According to DFT (PBEsol), orthorhombic Na$_2$PdS$_2$ (Cmc2$_1$, orthorhombic) has a volume per atom of 19.7 Å³ per atom.
At the DFT (PBEsol) level, orthorhombic Co$_2$Ni$_3$Al$_4$ (Pmmm, orthorhombic) shows a total magnetic moment per atom of 0.38 μB per atom.
According to hybrid DFT (HSE06), monoclinic NaAcO$_2$ (P2$_1$/c, monoclinic) has a theoretical smallest direct gap of 4.71 eV and a theoretical band gap with SOC of 4.62 eV.
According to DFT (r2SCAN), orthorhombic AlTi$_2$V$_2$S$_8$ (Imm2, orthorhombic) has a volume per atom of 18.8 Å³ per atom.
According to DFT (r2SCAN), monoclinic HfZr$_2$Rh$_4$As$_4$ (Pm, monoclinic) has a Fermi-level density of states g(E$_F$) in the presence of SOC of 0.64 per eV per atom.
According to r2SCAN+rVV10, C13H8BrNOS (P21) has an energy separation between the two highest valence bands of 0.00 eV.
At the DFT (r2SCAN) level, Zr2Pt2AlBi (I-42d, tetragonal) shows a theoretical smallest direct gap of 1.10 eV and a theoretical band gap with SOC of 0.97 eV.
According to DFT (r2SCAN), triclinic Bi$_{16}$Sn$_{15}$MoO$_{56}$ (P$\bar{1}$, triclinic) has a volumetric mass density of 8.36 g/cm^3, an E$_{hull}$ (compound itself excluded from the hull) of 24 meV per atom and a crystal binding energy relative to isolated atoms of 4.46 eV/atom.
At the DFT (r2SCAN) level, cubic Ti$_6$PdGe (Pm$\bar{3}$, cubic) shows a plasma energy ħω_p of 2.55 eV, a root-mean-square Fermi velocity of 1.89 ×10⁵ m/s, a ρ$_{0λ}$ product of 15.8 ×10⁻¹⁶ Ω m² and a transport spin polarisation of 0.0 %.
At the DFT (r2SCAN) level, monoclinic LaCu$_3$O$_6$ (C2/m, monoclinic) shows a heat of formation of -1.35 eV/atom.
At the DD-RSH-CAM level, Sr on B's site in h-BN (P63/mmc) shows a zero-phonon line for electron capture in charge state 0 of 3.64 eV, a relaxation energy for electron capture in charge state 0 of 0.80 eV, a peak photon energy emitted if electron capture by the 0 charge state is radiative of 2.84 eV and a PL FWHM (300 K, electron capture, initial charge 0) of 0.76 eV.
According to r2SCAN with HSE06 band edges, Sr on In's site in ZnInGaO4 (R3m) (remark: further charges may be stable) has an unpaired-spin count for q = 0 of 1 and an unpaired-spin count for q = -1 of 0.00.
According to r2SCAN+rVV10, orthorhombic C$_4$H$_{14}$GaN (Pnma, orthorhombic) has a hole effective mass along the b axis of 8.1 m0, a m$_h$* along c of 12 m0 and a hole eff. mass (a direction) of 32 m0.
According to hybrid DFT (HSE06), iron substituting for gallium neighboring lithium substituting for gallium in monoclinic Ga$_2$O$_3$ has a (-/2-) defect level above the top of the valence band of 1.80 eV and a (-/2-) defect level below the bottom of the conduction band of 2.39 eV.
At the r2SCAN+rVV10 level, amorphous Sb25Ge7Te68 (remark: a learned potential made the glass; its conductivities tend to be high) shows a minimum thermal conductivity at 300 K (Cahill-Pohl model) of 0.23 W/m-K, a high-temperature minimum thermal conductivity (Cahill model) of 0.24 W/m-K, a longitudinal sound velocity v$_l$ of 2.23 km s⁻¹ and a transverse sound velocity of 1.17 km s⁻¹.
According to DFT (r2SCAN), monoclinic La$_2$Ir$_2$Ge (C2/c, monoclinic) has a density of states at the Fermi level of 0.58 per eV per atom.
According to r2SCAN+U, trigonal LiPbVCl$_6$ (P312, trigonal) has a volume per atom of 24.6 Å³ per atom.
According to r2SCAN+rVV10, C14H20MnN2O10 (P-1) has a slope of E$_g$ versus pressure of -73.1 meV/GPa, a theoretical band gap volume deformation potential of 1.22 eV, a theoretical derivative of the smallest direct gap with respect to ln V of 2.34 eV, a logarithmic volume derivative of the magnetic moment of 0.00 and a bulk modulus of elasticity of 16.7 GPa.
According to r2SCAN+rVV10 and r2SCAN, hexagonal NaBaP (P$\bar{6}$2m, hexagonal) has a frequency of the most intense IR-active phonon of 167 cm^-1, an absolute infrared intensity of the most intense band of 394 km/mol, a sum of IR intensities of 1353 km/mol and a maximum polar LO phonon wavenumber of 262 cm^-1.
At the r2SCAN+rVV10 level, monoclinic C$_5$H$_8$CuO$_5$ (P2$_1$/c, monoclinic) shows a shear modulus G of 12.5 GPa, an elastic modulus of 32.0 GPa, a transverse contraction ratio of 0.29, a volumetric mass density of 2.16 g/cm^3, a bulk modulus of elasticity of 21.8 GPa and an elastic anisotropy (universal index) of 5.0.
According to r2SCAN+rVV10 with HSE06 band edges, the K$_3$Sb(0001)/SrMg$_2$As$_2$(0001) interface has a valence band offset of K$_3$Sb with respect to SrMg$_2$As$_2$ of 0.128 eV and a conduction band offset of K$_3$Sb with respect to SrMg$_2$As$_2$ of -0.861 eV.
At the hybrid DFT (HSE06) level, tetragonal TiVGe (I4/mmm, tetragonal) shows an electronic DOS in a window of about ±0.2 eV centered on the Fermi energy of 0.428 states/eV per atom.
At the DFT (r2SCAN) level, D023 MnPd$_3$ (I4/mmm, tetragonal) (remark: metallic, and in good metals electrons carry most of the heat) shows a PBEsol Wiedemann-Franz electronic thermal conductivity κ$_{el}$ at 300 K of 43 W/m-K, a bulk-to-shear modulus ratio of 2.94, a longitudinal sound velocity v$_L$ of 4.75 km s⁻¹, a shear wave velocity of 2.30 km s⁻¹, an average speed of sound of 2.58 km s⁻¹, a Debye temperature of 313 K and a κ$_{min}$ of 0.86 W/m-K.
According to HSE06+D3, orthorhombic TiNbO$_4$(OH) (Pnma, orthorhombic) has a total magnetic moment per atom of 0.00 μB per atom.
At the DFT (r2SCAN) level, SiTiOxNy glass (Si:Ti = 91:9, O:N = 95:5) (remark: a learned potential made the glass) shows a ΔE$_f$ of -2.813 eV/atom.
According to rev-vdW-DF2, rhombohedral Al$_2$PbBr$_6$ (R3, rhombohedral) has a volume per atom of 33.3 Å³ per atom.
According to DFT (r2SCAN), CaZnHf2N4 (Cmcm) has a total magnetic moment per atom of 0.00 μB per atom.
At the DFT (r2SCAN) level, tetragonal MgTiPd$_6$ (P4/mmm, tetragonal) shows a hyperbolic spectral bandwidth Δ(ħω) of 0.00 eV and an avg. Im ε$_{inter}$ for λ from 800 to 2500 nm of 26.
According to r2SCAN+rVV10, rhombohedral Pt$_2$Te$_4$Cl (R$\bar{3}$m, rhombohedral) has an ε$_2$^inter(3 eV) of 14 and an ε$_2$^inter(5 eV) of 6.5.
According to DFT (r2SCAN), SrNiC2 (Amm2) has an electron effective mass m$_n$* (density of states) of 2.0 m0, a CB effective density of states at 300 K of 7.3e+19 cm⁻³, a spacing of the two lowest CBs of 2.86 eV, an effective mass of holes of 1.5 m0, a hole density-of-states effective mass of 2.9 m0 and an effective density of states for holes at T = 300 K of 1.3e+20 cm⁻³.
At the r2SCAN+SOC level, orthorhombic HfVC (Pmn2$_1$, orthorhombic) shows an electronic DOS in a window of about ±0.2 eV centered on the Fermi energy of 0.646 states/eV per atom.
At the PET-OMat-S (machine-learned potential) level, cubic LiS (F$\bar{4}$3m, cubic) shows a total energy with respect to the P63/mmc structure of 593.4 meV per atom.